O2Si (space group I-43m, no. 217) by HSE06 hybrid DFT -> calculated band gap 7.5 eV; vs experimental value: O2Si (quartz, P3121): band gap = 9.0 eV (approximate)
Cd32S8Se23Sn (space group Cm, no. 8) by HSEsol -> volume 27 Å³ per atom
Rb2CrCl4 (space group I4/mmm), (100) surface, 9.9 Å film by PBEsol+U -> magnetic moment 0.6 μB per atom
W8Mo (space group I4/mmm) by r2SCAN meta-GGA -> states at the Fermi level 0.39 per eV per atom
Ac2Br2Si (space group P-3m1, no. 164), 2D slab, 1-layer-thick film by rVV10 -> cleavage energy 0.3 J/m²
wilkmanite (Ni3Se4) by r2SCAN meta-GGA -> elastic constant (C11) 112 GPa, elastic constant (C12) 64.4 GPa, elastic constant (C13) 46.7 GPa, elastic constant (C22) 162 GPa, elastic constant (C23) 55.6 GPa, elastic constant (C33) 145 GPa
CuNiPtW (space group I-4m2, no. 119) by r2SCAN meta-GGA -> density of states within about 0.2 eV of the Fermi level 0.717 states/eV per atom, mean Fermi velocity 2.982 10⁵ m/s, Drude plasma energy (mean over directions) 3.915 eV, Drude plasma energy (in the basal plane) 4.588 eV, Drude plasma energy (along c) 1.971 eV, resistivity times mean free path, ρλ (mean over directions) 11.98 10⁻¹⁶ Ω m²
R-3m NaInSe2(10-14) on F-43m ZnSe(110) by r²SCAN+rVV10 with HSE06 band edges -> valence offset (film less substrate) -0.484 eV, conduction offset (film less substrate) -1.04 eV
Nb5Mn (space group Cmmm) by r2SCAN meta-GGA -> density of states within about 0.4 eV of the Fermi level 0.993 states/eV per atom
GaLiO6Se2 (space group I-42d, no. 122) by r2SCAN meta-GGA (remark: signs depend on the cell's orientation) -> piezoelectric strain coefficient (d14) -9.5 pC/N, piezoelectric strain coefficient (d36) 3.4 pC/N
BaCs2Te2 (space group Ibam, no. 72) by HSE06 hybrid DFT -> calculated least direct gap 2.97 eV
As2Ba3P4Sr3 (space group P-62m, no. 189) by r²SCAN+rVV10 -> field gradient Vzz (P) 12.9 ×10²¹ V/m², field gradient's asymmetry (P) 0.00
Fe4N (space group Cmce) by r2SCAN meta-GGA -> density 7.23 g/cm³, energy above competing phases 35 meV/atom, cohesive energy 4.74 eV/atom, states at Fermi level 0.46 per eV per atom; vs experimental value: Fe4N (roaldite, γ', Pm-3m): density = 7.21 g/cm³
monolayer MoS2 stacked on monolayer WTe2 by r²SCAN+rVV10 with HSE06 band edges (remark: this method failed a lab check: barrier for holes) -> hole barrier from the lower sheet into the upper 1.45 eV
TaW5 (space group C2/m) by PET-OMAD-S (machine-learned potential) (remark: without LO-TO splitting) -> highest zone-center phonon 208 cm⁻¹
GeRbS3Tl (space group C2/m, no. 12) by r²SCAN+rVV10 -> electron mass (along b) 0.79 m_e, electron mass (at 16° from a) 0.93 m_e, electron mass (at 16° from the normal to the ab plane) 2.4 m_e